Calculated properties

r2SCAN with HSE06 band edges gives Cl on O's site in Cd3(AsO4)2 in P21/c (site 4e at 0.12 0.56 0.11) a 0–0 transition energy for hole capture starting from charge state -1 of 2.73 eV, a Franck-Condon shift dFC for capture of a hole by a center of charge -1 of 1.20 eV, a mean phonon energy ħω for hole capture at q = -1 of 43 meV, a classical activation barrier to radiationless hole capture at a centre of charge -1 of 0.49 eV, a vertical emission energy for radiative hole capture by the -1 state of 1.53 eV and a free-to-bound emission linewidth at 300 K (hole capture in charge state -1) of 0.65 eV.
r2SCAN+rVV10 with HSE06 band edges predicts that Sᵢ in monoclinic GeSeS in P2₁/c has an E_ZPL (electron capture, initial charge +1) of 2.24 eV, a Franck-Condon shift dFC for capture of an electron by a center of charge +1 of 0.26 eV, an average phonon energy ⟨ħω⟩ for electron trapping at a defect of charge +1 of 32 meV, a lower limit on the Huang–Rhys factor for electron capture by a center of charge +1 of 8.0, a classical CC-diagram barrier to nonradiative electron trapping by a defect of charge +1 of 3.86 eV and a PL band maximum ħω_max for radiative capture of a CBM electron in charge state +1 of 1.99 eV.
r2SCAN+rVV10 with HSE06 band edges gives Cdᵢ in orthorhombic ordered Cd₀.₅Zn₀.₅Se in Pmn2₁ (remark: further charges may be stable) a 0–0 transition energy for hole capture starting from charge state +1 of 1.34 eV, a Franck-Condon shift dFC for capture of a hole by a center of charge +1 of 0.39 eV, a mean phonon energy ħω for hole capture at q = +1 of 19 meV, a lower bound on the electron–phonon coupling strength (Huang–Rhys S) for hole capture at defect charge +1 of 20.3, a classical activation barrier to radiationless hole capture at a centre of charge +1 of 0.58 eV and a vertical emission energy for radiative hole capture by the +1 state of 0.95 eV.
r2SCAN with HSE06 band edges predicts that V_Nd in tetragonal NdBi₂O₄I in P4/mmm has an E_ZPL (electron capture, initial charge -2) of 1.46 eV, a Franck-Condon shift dFC for capture of an electron by a center of charge -2 of 0.98 eV, an average phonon energy ⟨ħω⟩ for electron trapping at a defect of charge -2 of 35 meV, a lower limit on the Huang–Rhys factor for electron capture by a center of charge -2 of 27.8 and a classical CC-diagram barrier to nonradiative electron trapping by a defect of charge -2 of 0.06 eV.
r2SCAN with HSE06 band edges gives Co_Sn in orthorhombic MgSnN₂ in Pna2₁ a 0–0 transition energy for hole capture starting from charge state -1 of 1.78 eV, a Franck-Condon shift dFC for capture of a hole by a center of charge -1 of 0.32 eV, a mean phonon energy ħω for hole capture at q = -1 of 71 meV, a lower bound on the electron–phonon coupling strength (Huang–Rhys S) for hole capture at defect charge -1 of 4.5 and a vertical emission energy for radiative hole capture by the -1 state of 1.46 eV.
r2SCAN+rVV10 with HSE06 band edges predicts that V_N in hexagonal BN (remark: The perfect crystal gains by a distortion that a defect or a carrier set off in another calculation, so it is probably unstable at 0 K, and these numbers are for the undistorted form) has a 0–0 transition energy for hole capture starting from charge state 0 of 3.17 eV, a Franck-Condon shift dFC for capture of a hole by a center of charge 0 of 0.52 eV, a mean phonon energy ħω for hole capture at q = 0 of 113 meV, a lower bound on the electron–phonon coupling strength (Huang–Rhys S) for hole capture at defect charge 0 of 4.6, a classical activation barrier to radiationless hole capture at a centre of charge 0 of 3.41 eV and a vertical emission energy for radiative hole capture by the 0 state of 2.66 eV.
HSE06 gives Tiᵢ in layered perovskite La₂Ti₂O₇ in P2₁ a 0–0 transition energy for hole capture starting from charge state +3 of 3.56 eV, a Franck-Condon shift dFC for capture of a hole by a center of charge +3 of 1.09 eV, a mean phonon energy ħω for hole capture at q = +3 of 77 meV, a lower bound on the electron–phonon coupling strength (Huang–Rhys S) for hole capture at defect charge +3 of 14.2, a classical activation barrier to radiationless hole capture at a centre of charge +3 of 1.39 eV and a vertical emission energy for radiative hole capture by the +3 state of 2.46 eV.
r2SCAN with HSE06 band edges gives Ga_Ag in orthorhombic AgGaS₂ in Pna2₁ (remark: further charges may be stable) a 0–0 transition energy for hole capture starting from charge state 0 of 1.45 eV, a Franck-Condon shift dFC for capture of a hole by a center of charge 0 of 0.79 eV, a mean phonon energy ħω for hole capture at q = 0 of 18 meV, a lower bound on the electron–phonon coupling strength (Huang–Rhys S) for hole capture at defect charge 0 of 43.8, a classical activation barrier to radiationless hole capture at a centre of charge 0 of 0.14 eV and a vertical emission energy for radiative hole capture by the 0 state of 0.66 eV.
r2SCAN with HSE06 band edges predicts that Sr_Rb in orthorhombic RbMoO₃(IO₃) in Pna2₁ (remark: further charges may be stable) has a 0–0 transition energy for hole capture starting from charge state 0 of 2.79 eV, a Franck-Condon shift dFC for capture of a hole by a center of charge 0 of 0.85 eV, a mean phonon energy ħω for hole capture at q = 0 of 77 meV, a lower bound on the electron–phonon coupling strength (Huang–Rhys S) for hole capture at defect charge 0 of 11.0, a classical activation barrier to radiationless hole capture at a centre of charge 0 of 1.10 eV and a vertical emission energy for radiative hole capture by the 0 state of 1.94 eV.
r2SCAN+rVV10 with HSE06 band edges gives Sᵢ in trigonal Pd₃P₂S₈ in P3̄m1 an E_ZPL (electron capture, initial charge +1) of 1.90 eV, a Franck-Condon shift dFC for capture of an electron by a center of charge +1 of 0.74 eV, an average phonon energy ⟨ħω⟩ for electron trapping at a defect of charge +1 of 13 meV, a lower limit on the Huang–Rhys factor for electron capture by a center of charge +1 of 58.3, a classical CC-diagram barrier to nonradiative electron trapping by a defect of charge +1 of 0.46 eV and a PL band maximum ħω_max for radiative capture of a CBM electron in charge state +1 of 1.16 eV.
r2SCAN with HSE06 band edges predicts that N_O in monoclinic ZrO₂ (site 4e at 0.43 0.17 0.66) (remark: further charges may be stable) has an E_ZPL (electron capture, initial charge 0) of 3.16 eV, an average phonon energy ⟨ħω⟩ for electron trapping at a defect of charge 0 of 55 meV and a PL band maximum ħω_max for radiative capture of a CBM electron in charge state 0 of 2.18 eV.
r2SCAN with HSE06 band edges predicts that Hf_Zn in ZnSe (remark: further charges may be stable) has a 0–0 transition energy for hole capture starting from charge state +1 of 1.60 eV, a Franck-Condon shift dFC for capture of a hole by a center of charge +1 of 0.28 eV, a mean phonon energy ħω for hole capture at q = +1 of 24 meV, a lower bound on the electron–phonon coupling strength (Huang–Rhys S) for hole capture at defect charge +1 of 11.4, a classical activation barrier to radiationless hole capture at a centre of charge +1 of 1.58 eV and a vertical emission energy for radiative hole capture by the +1 state of 1.32 eV.
r2SCAN with HSE06 band edges predicts that Rb on Tm's site in RbTmO2 in R-3m (remark: further charges may be stable) has an E_ZPL (electron capture, initial charge -1) of 3.42 eV, a Franck-Condon shift dFC for capture of an electron by a center of charge -1 of 0.99 eV, an average phonon energy ⟨ħω⟩ for electron trapping at a defect of charge -1 of 35 meV, a lower limit on the Huang–Rhys factor for electron capture by a center of charge -1 of 27.9, a classical CC-diagram barrier to nonradiative electron trapping by a defect of charge -1 of 1.50 eV and a PL band maximum ħω_max for radiative capture of a CBM electron in charge state -1 of 2.43 eV.
r2SCAN with HSE06 band edges gives N on Al's site in GaAl2N3 in Cm (site 2a at 0.67 0 0.33) (remark: further charges may be stable) an E_ZPL (electron capture, initial charge +1) of 2.38 eV, a Franck-Condon shift dFC for capture of an electron by a center of charge +1 of 0.77 eV, an average phonon energy ⟨ħω⟩ for electron trapping at a defect of charge +1 of 69 meV, a lower limit on the Huang–Rhys factor for electron capture by a center of charge +1 of 11.1, a classical CC-diagram barrier to nonradiative electron trapping by a defect of charge +1 of 0.85 eV and a PL band maximum ħω_max for radiative capture of a CBM electron in charge state +1 of 1.62 eV.
r2SCAN with HSE06 band edges predicts that Li_Ca in olivine-type Ca₂SiS₄ (site 4a at 0 0 0) has an E_ZPL (electron capture, initial charge 0) of 3.15 eV, a Franck-Condon shift dFC for capture of an electron by a center of charge 0 of 0.81 eV, an average phonon energy ⟨ħω⟩ for electron trapping at a defect of charge 0 of 37 meV, a lower limit on the Huang–Rhys factor for electron capture by a center of charge 0 of 22.0, a classical CC-diagram barrier to nonradiative electron trapping by a defect of charge 0 of 1.70 eV and a PL band maximum ħω_max for radiative capture of a CBM electron in charge state 0 of 2.34 eV.
r2SCAN with HSE06 band edges predicts that Mn_Zr in reidite (ZrSiO₄) in I4₁/a has an E_ZPL (electron capture, initial charge -1) of 3.30 eV, a Franck-Condon shift dFC for capture of an electron by a center of charge -1 of 1.31 eV, an average phonon energy ⟨ħω⟩ for electron trapping at a defect of charge -1 of 70 meV, a lower limit on the Huang–Rhys factor for electron capture by a center of charge -1 of 18.8, a classical CC-diagram barrier to nonradiative electron trapping by a defect of charge -1 of 0.75 eV and a PL band maximum ħω_max for radiative capture of a CBM electron in charge state -1 of 1.99 eV.